DFT results

Q: What does PBEsol+DMFT give for Fe3Ge in Pm-3m (uniaxial strain ε = -2% along [111])?
A: The electronic heat capacity coefficient γ is 130.84 mJ/(mol K²).

Q: What does r2SCAN give for BaIr2GaGe in P4/nmm?
A: The energy above hull is 88 meV/atom, the cohesive energy is 5.19 eV/atom, the states at Fermi level is 0.35 per eV per atom, the unenhanced Sommerfeld coefficient is 4.15 mJ/(mol K²), the density is 11.1 g/cm³ and the formation energy with spin-orbit coupling is -0.564 eV/atom.

Q: What does r2SCAN give for ordered LaZn2In0.5Al1.5 in P-4m2?
A: The energy above hull is 29 meV/atom, the cohesive energy is 3.17 eV/atom, the states at Fermi level is 0.29 per eV per atom, the unenhanced Sommerfeld coefficient is 3.45 mJ/(mol K²) and the density is 5.93 g/cm³.

Q: What does r²SCAN, harmonic, at constant volume give for LaYTe3 in Pnma?
A: The harmonic heat capacity at 298 K by r2SCAN is 122.0 J/(mol K).

Q: What does PBEsol+DMFT give for Co6InSb in P4/mmm?
A: The electronic heat capacity coefficient γ is 238.80 mJ/(mol K²).

Q: What does r2SCAN give for La5Au3 in C2/m?
A: The energy above hull is 49 meV/atom, the cohesive energy is 4.39 eV/atom, the states at Fermi level is 1.07 per eV per atom, the unenhanced Sommerfeld coefficient is 20.08 mJ/(mol K²), the density is 8.85 g/cm³ and the formation energy with spin-orbit coupling is -0.678 eV/atom.

Task: estimate the r2SCAN result for Pd5AuBi in P4/mmm.
Answer: energy above hull 57 meV/atom, cohesive energy 3.88 eV/atom, states at Fermi level 0.56 per eV per atom, unenhanced Sommerfeld coefficient 9.24 mJ/(mol K²), density 12.61 g/cm³ and formation energy with spin-orbit coupling -0.115 eV/atom

Task: estimate the PBEsol+DMFT result for CsCl-type CoSi in Pm-3m.
Answer: electronic heat capacity coefficient γ 6.692 mJ/(mol K²)
Experimentally, CoSi (P213) has a Sommerfeld coefficient of 1.3 mJ/(mol K²).

Q: What does PBEsol+DMFT at 600 K with a fixed double counting give for YFeGeH in P4/nmm (double counting: fixed, bands: pbesol, kelvin: 600)?
A: The magnetic ions' share of the states at the poorer edge of the gap by DMFT, taken as 0 if there is no gap or a wide band sets it is 0.00 % and the electronic heat capacity coefficient by DMFT is 16 mJ/(mol K²).

Task: estimate the r2SCAN result for Zr2TiPd4As4 in Pm.
Answer: energy above hull 0.0 meV/atom, cohesive energy 4.87 eV/atom, states at Fermi level 0.12 per eV per atom, unenhanced Sommerfeld coefficient 3.0 mJ/(mol K²) and density 8.18 g/cm³

Task: estimate the r2SCAN result for Ca3Zn7Ga4 in C2/m.
Answer: energy above hull 30 meV/atom, cohesive energy 2.35 eV/atom, states at Fermi level 0.31 per eV per atom, unenhanced Sommerfeld coefficient 10.2 mJ/(mol K²) and density 5.54 g/cm³

Task: estimate the r²SCAN+rVV10 result for SrCe2PuAs4 in P2/m.
Answer: energy above hull 9 meV/atom, cohesive energy 4.85 eV/atom, states at Fermi level 0.63 per eV per atom, unenhanced Sommerfeld coefficient 11.84 mJ/(mol K²) and density 6.86 g/cm³